Simulation summary

Formula & Symmetry & System & Method & Remark & Result \\
\hline
Mg2ZnS3 & Cc & Fe on Mg's site, site 4a at 0 0.08 0 & r2SCAN with HSE06 band edges & - & trap level E$_{t}$ − E$_{v}$ (+1/0) 1.58 eV; trap depth E$_{c}$ − E$_{t}$ (+1/0) 2.52 eV; trap level E$_{t}$ − E$_{v}$ (0/−1) 3.63 eV; trap depth E$_{c}$ − E$_{t}$ (0/−1) 0.46 eV \\
amorphous silicon-nitrogen-oxygen (40 at.% Si, 40 at.% N and 20 at.% O) & - & substitutional W on the Si site (W$_{Si}$), site-averaged & HSE06 & this method failed its lab check in oxides; a learned potential made the glass & trap level E$_{t}$ − E$_{v}$ (+2/+1) 0.45 eV; trap depth E$_{c}$ − E$_{t}$ (+2/+1) 4.23 eV; trap level E$_{t}$ − E$_{v}$ (+1/0) 1.82 eV; trap depth E$_{c}$ − E$_{t}$ (+1/0) 2.87 eV; trap level E$_{t}$ − E$_{v}$ (0/−1) 3.18 eV; trap depth E$_{c}$ − E$_{t}$ (0/−1) 1.51 eV \\
ordered Mg$_{0.5}$Hg$_{0.5}$Te & I$\bar{4}$2d & H at an interstitial site (H$_{i}$) & DD-RSH-CAM & - & trap level E$_{t}$ − E$_{v}$ (+1/−1) 1.38 eV; trap depth E$_{c}$ − E$_{t}$ (+1/−1) 0.64 eV \\
MgTa2O6 & Pbcn & Ce on Mg's site & r2SCAN with HSE06 band edges & - & trap level E$_{t}$ − E$_{v}$ (+2/+1) 3.39 eV; trap depth E$_{c}$ − E$_{t}$ (+2/+1) 2.37 eV \\
chalcopyrite BeSiN$_{2}$ & - & substitutional P on the Si site (P$_{Si}$) & r2SCAN with HSE06 band edges & - & trap level E$_{t}$ − E$_{v}$ (+1/0) 4.80 eV; trap depth E$_{c}$ − E$_{t}$ (+1/0) 0.07 eV \\
Sc$_{2}$C$_{3}$N$_{6}$ & R$\bar{3}$c & substitutional Zn on the Sc site (Zn$_{Sc}$) & HSE06 & further charges may be stable & trap level E$_{t}$ − E$_{v}$ (0/−1) 0.69 eV; trap depth E$_{c}$ − E$_{t}$ (0/−1) 3.98 eV \\
diamond-cubic Ge & Fd-3m & N on Ge's site next to Sn on Ge's site & r2SCAN & - & trap level E$_{t}$ − E$_{v}$ (+1/0) 0.11 eV; trap level E$_{t}$ − E$_{v}$ (0/−1) 0.31 eV \\
ordered Ga$_{0.25}$Al$_{0.75}$N & Cm & Ga monovacancy (V$_{Ga}$) & r2SCAN with HSE06 band edges & - & trap level E$_{t}$ − E$_{v}$ (0/−1) 2.04 eV; trap depth E$_{c}$ − E$_{t}$ (0/−1) 2.85 eV; trap level E$_{t}$ − E$_{v}$ (−2/−3) 3.22 eV; trap depth E$_{c}$ − E$_{t}$ (−2/−3) 1.67 eV \\
low quartz (SiO$_{2}$) & - & Si monovacancy next to Li at an interstitial site (V$_{Si}$–Li$_{i}$) & r2SCAN & the host may rearrange around v_Si–Li_i(-1) & trap level E$_{t}$ − E$_{v}$ (−1/−2) 2.99 eV \\
monoclinic HfO$_{2}$ & P2$_{1}$/c & substitutional Sr on the Hf site next to F at an interstitial site (Sr$_{Hf}$–F$_{i}$) & HSE06 & Sr_Hf–F_i(-1) can rearrange into a lower defect; the host may rearrange around Sr_Hf–F_i(-1); Sr_Hf–F_i can rearrange into a lower defect & trap level E$_{t}$ − E$_{v}$ (−1/−3) 2.24 eV; trap depth E$_{c}$ − E$_{t}$ (−1/−3) 3.45 eV \\
RuSi$_{4}$P$_{4}$ & P1 & Ru monovacancy (V$_{Ru}$) & r2SCAN with HSE06 band edges & - & trap level E$_{t}$ − E$_{v}$ (0/−1) 1.34 eV; trap depth E$_{c}$ − E$_{t}$ (0/−1) 0.90 eV; trap level E$_{t}$ − E$_{v}$ (−1/−2) 1.68 eV; trap depth E$_{c}$ − E$_{t}$ (−1/−2) 0.56 eV \\
chalcopyrite CuGaS2 & I-42d & Mg on Cu's site & HSE06 & further charges may be stable & trap level E$_{t}$ − E$_{v}$ (+1/0) 2.12 eV; trap depth E$_{c}$ − E$_{t}$ (+1/0) 0.03 eV \\
KSbF$_{6}$ & Ia$\bar{3}$ & F monovacancy (V$_{F}$) & r2SCAN with HSE06 band edges & By its imaginary polar vibration the perfect crystal would distort at 0 K, and these numbers are for the undistorted form & trap level E$_{t}$ − E$_{v}$ (+1/0) 4.57 eV; trap depth E$_{c}$ − E$_{t}$ (+1/0) 3.21 eV; trap level E$_{t}$ − E$_{v}$ (0/−1) 5.60 eV; trap depth E$_{c}$ − E$_{t}$ (0/−1) 2.19 eV \\
SrSi7N10 & Pc & Si on N's site, site 2a at 0.2 0.16 0.33 & r2SCAN with HSE06 band edges & further charges may be stable & trap level E$_{t}$ − E$_{v}$ (+3/+2) 0.95 eV; trap depth E$_{c}$ − E$_{t}$ (+3/+2) 4.37 eV; trap level E$_{t}$ − E$_{v}$ (+2/+1) 1.20 eV; trap depth E$_{c}$ − E$_{t}$ (+2/+1) 4.12 eV; trap level E$_{t}$ − E$_{v}$ (+1/0) 2.22 eV; trap depth E$_{c}$ − E$_{t}$ (+1/0) 3.10 eV \\
NaCl-type SrSe & - & Sr self-interstitial (Sr$_{i}$) & r2SCAN+rVV10 with HSE06 band edges & further charges may be stable & trap level E$_{t}$ − E$_{v}$ (+2/+1) 2.82 eV; trap depth E$_{c}$ − E$_{t}$ (+2/+1) 0.24 eV \\
Al$_{14}$Mg$_{3}$O$_{24}$ & Cm & O monovacancy (V$_{O}$), 2a site at (0.27, 0, 0.63) & HSE06 & further charges may be stable & trap level E$_{t}$ − E$_{v}$ (+2/+1) 2.92 eV; trap depth E$_{c}$ − E$_{t}$ (+2/+1) 3.51 eV; trap level E$_{t}$ − E$_{v}$ (+1/0) 3.68 eV; trap depth E$_{c}$ − E$_{t}$ (+1/0) 2.75 eV \\
InMg$_{2}$LiSe$_{4}$ & Pmn2$_{1}$ & substitutional Mn on the Mg site (Mn$_{Mg}$) & HSE06 & - & trap level E$_{t}$ − E$_{v}$ (+1/0) 0.02 eV; trap depth E$_{c}$ − E$_{t}$ (+1/0) 3.09 eV \\
beta-Si$_{3}$N$_{4}$ & - & N self-interstitial (N$_{i}$) & r2SCAN with HSE06 band edges & - & trap level E$_{t}$ − E$_{v}$ (+2/+1) 0.36 eV; trap depth E$_{c}$ − E$_{t}$ (+2/+1) 5.40 eV; trap level E$_{t}$ − E$_{v}$ (+1/0) 1.21 eV; trap depth E$_{c}$ − E$_{t}$ (+1/0) 4.56 eV; trap level E$_{t}$ − E$_{v}$ (0/−1) 2.18 eV; trap depth E$_{c}$ − E$_{t}$ (0/−1) 3.59 eV \\
Rh$_{2}$ZnSe$_{4}$ & Fd$\bar{3}$m & substitutional Al on the Zn site (Al$_{Zn}$) & r2SCAN with HSE06 band edges & - & trap level E$_{t}$ − E$_{v}$ (+1/0) 1.11 eV; trap depth E$_{c}$ − E$_{t}$ (+1/0) 0.22 eV \\
Mg$_{6}$Se$_{5}$S & C2/m & S monovacancy (V$_{S}$) & HSE06 & further charges may be stable & trap level E$_{t}$ − E$_{v}$ (+2/+1) 2.06 eV; trap depth E$_{c}$ − E$_{t}$ (+2/+1) 0.72 eV; trap level E$_{t}$ − E$_{v}$ (+1/0) 2.17 eV; trap depth E$_{c}$ − E$_{t}$ (+1/0) 0.60 eV \\
ZnGaInO$_{4}$ & P2/m & Zn monovacancy (V$_{Zn}$), chemically ordered alloy & r2SCAN & the host may rearrange around v_Zn(+1); a lower state of v_Zn(+1) may be missing & trap level E$_{t}$ − E$_{v}$ (+1/−2) 0.21 eV \\
GaSc$_{3}$O$_{6}$ & R$\bar{3}$ & substitutional Mg on the Sc site (Mg$_{Sc}$) & HSE06 & - & trap level E$_{t}$ − E$_{v}$ (+2/+1) 0.78 eV; trap depth E$_{c}$ − E$_{t}$ (+2/+1) 5.49 eV; trap level E$_{t}$ − E$_{v}$ (+1/−1) 1.03 eV; trap depth E$_{c}$ − E$_{t}$ (+1/−1) 5.23 eV \\
4H-SiC & - & substitutional Al on the Si site next to substitutional Be on the Si site (Al$_{Si}$–Be$_{Si}$) & HSE06 & - & trap level E$_{t}$ − E$_{v}$ (0/−1) 0.25 eV; trap depth E$_{c}$ − E$_{t}$ (0/−1) 2.89 eV; trap level E$_{t}$ − E$_{v}$ (−1/−2) 0.86 eV; trap depth E$_{c}$ − E$_{t}$ (−1/−2) 2.28 eV; trap level E$_{t}$ − E$_{v}$ (−2/−3) 1.69 eV; trap depth E$_{c}$ − E$_{t}$ (−2/−3) 1.45 eV \\
AgK$_{2}$As$_{3}$Se$_{6}$ & P2$_{1}$/c & Ag monovacancy (V$_{Ag}$) & r2SCAN+rVV10 with HSE06 band edges & further charges may be stable & trap level E$_{t}$ − E$_{v}$ (0/−1) 0.52 eV; trap depth E$_{c}$ − E$_{t}$ (0/−1) 1.62 eV \\